We ran r²SCAN on NiAs-type beryllium telluride and found that its unit cell volume is 77.67 Å³ and its number of formula units Z is 2.
When W2SSe3 [P3m1] is calculated with rev-vdW-DF2, the unit cell volume is 121.0 Å³ and the number of formula units Z is 1.